According to r2SCAN, Li7O3 (lithium oxide) [Pmmn, orthorhombic] has a cell volume of 757.6 Å³ and a number of formula units Z of 8.
According to SCAN, Ge3N4 [I-43d, cubic] has a cell volume (Z = 4) of 315.0 Å³ and a volume per atom of 11.25 Å³.
At the MACE-MPA-0 (machine-learned potential) level, NaPtO6I [P312, trigonal] shows a cell volume (Z = 1) of 125.4 Å³.
According to r2SCAN+rVV10, TlSrTeI [R3m, rhombohedral] has a cell volume (hexagonal axes, 12 atoms) of 484.3 Å³.
At the PBEsol level, Ag2TaNbO6 (silver tantalum niobium oxide) [R-3, rhombohedral] shows a cell volume (hexagonal axes) of 358.2 Å³ and a number of formula units Z of 3.
At the PET-OMat-S (machine-learned potential) level, Ga5AlN6 [R3] shows a cell volume (hexagonal axes, Z = 3) of 416.2 Å³ and a volume per atom of 11.56 Å³.
At the PBE+U level, Gd6Ti2B5 (gadolinium titanium boride) [R-3m, rhombohedral] shows a cell volume (hexagonal axes) of 856.0 Å³ and a number of formula units Z of 3.
At the vdW-DF3-opt2 level, Fe2TiO4 (iron titanium oxide) [Imma, orthorhombic] shows a cell volume (Z = 4) of 294.8 Å³.
At the r2SCAN level, the Fe-Co-Pt compound FeCoPt4 [P21/m, monoclinic] shows a cell volume of 171.8 Å³ and a number of atoms in the cell of 12.
At the r2SCAN level, Cd2Al2C (cadmium aluminum carbide) [R-3m, rhombohedral] shows a cell volume (hexagonal axes) of 234.9 Å³, a number of atoms in the cell of 15 and a volume per atom of 15.66 Å³.
According to PBEsol, BaFe2N2 (barium iron nitride) [Ibam, orthorhombic] has a cell volume of 321.8 Å³ and a number of formula units Z of 4.
According to r2SCAN, ZnPb2S2Se [C2] has a cell volume (12 atoms) of 305.0 Å³ and a volume per atom of 25.42 Å³.